According to DFT (r2SCAN), the Pd-Pt-Al compound Pd<sub>2</sub>PtAl<sub>3</sub> in P4/mmm has a field gradient Vzz (Pd) of -0.02 ×10²¹ V/m².
According to DFT (r2SCAN), Ni3B in I-4 has a field gradient Vzz (B) of 0.48 ×10²¹ V/m², a field gradient's asymmetry (B) of 0.27, a quadrupole coupling size (B) of 0.466 MHz and a highest NQR line (B) of 0.236 MHz.
At the r2SCAN+rVV10 level, CeYSe3 in Cmcm shows a field gradient Vzz (Y) of -2.94 ×10²¹ V/m² and a field gradient's asymmetry (Y) of 0.19.
According to DFT (r2SCAN), the Cu-Ag-Zn compound Cu<sub>4</sub>AgZn<sub>8</sub> in I4/mmm has a field gradient Vzz (Cu) of -3.73 ×10²¹ V/m², a field gradient's asymmetry (Cu) of 0.20, a quadrupole coupling size (Cu) of 19.8 MHz, a highest NQR line (Cu) of 9.97 MHz, a field gradient Vzz (Ag) of -0.56 ×10²¹ V/m² and a field gradient's asymmetry (Ag) of 0.00.
According to r2SCAN+rVV10, the strontium phosphide Sr<sub>3</sub>P<sub>2</sub> in Ia-3 has a field gradient Vzz (Sr) of -5.60 ×10²¹ V/m², a field gradient's asymmetry (Sr) of 0.60, a quadrupole coupling size (Sr) of 41.3 MHz and a highest NQR line (Sr) of 6.68 MHz.
According to DFT (r2SCAN), the barium lanthanum cobalt phosphide BaLaCo<sub>4</sub>P<sub>4</sub> in P4/mmm has a field gradient Vzz (Ba) of -10.8 ×10²¹ V/m², a field gradient's asymmetry (Ba) of 0.00, a quadrupole coupling size (Ba) of 61.9 MHz, a highest NQR line (Ba) of 30.9 MHz, a field gradient Vzz (La) of -2.67 ×10²¹ V/m² and a field gradient's asymmetry (La) of 0.00.
At the r2SCAN+rVV10 level, the radium vanadium selenide Ra<sub>2</sub>VSe<sub>4</sub> in P2<sub>1</sub>/m shows a field gradient Vzz (V) of 6.83 ×10²¹ V/m², a field gradient's asymmetry (V) of 0.15, a quadrupole coupling size (V) of 8.59 MHz and a highest NQR line (V) of 1.84 MHz.
At the DFT (r2SCAN) level, Y<sub>6</sub>GaSe<sub>2</sub>S<sub>3</sub> in C2/m shows a field gradient Vzz (Ga) of 0.52 ×10²¹ V/m², a field gradient's asymmetry (Ga) of 0.51, a quadrupole coupling size (Ga) of 2.15 MHz, a highest NQR line (Ga) of 1.12 MHz, a field gradient Vzz (Se) of 2.21 ×10²¹ V/m² and a field gradient's asymmetry (Se) of 0.09.